DFT results

r²SCAN run on CoIrGe2 (Pmn2_1, #31) finished: cell volume = 115.4 Å³, number of atoms in the cell = 8
r²SCAN-L run on RuAl2 (I4/mmm, #139) finished: cell volume (6 atoms) = 82.47 Å³
PET-MAD-S 1.6 (machine-learned potential) run on PbZnSSe (P3m1, #156) finished: cell volume = 224.8 Å³, number of atoms in the cell = 8
r²SCAN run on Sc2GaN3 (C2/c) finished: cell volume (Z = 4) = 258.9 Å³, volume per atom = 10.79 Å³
r²SCAN run on InOsO4 (P2/c, #13) finished: cell volume (12 atoms) = 141.6 Å³
r²SCAN run on Al3AsS6 (R3, #146) finished: cell volume (hexagonal axes, 30 atoms) = 731.1 Å³, volume per atom = 24.37 Å³
r²SCAN run on In6SbAs5 (Cm) finished: cell volume (Z = 2) = 720.3 Å³
SevenNet-l3i5 (machine-learned potential) run on NbWO5 (I4mm) finished: cell volume = 269.6 Å³, number of formula units Z = 2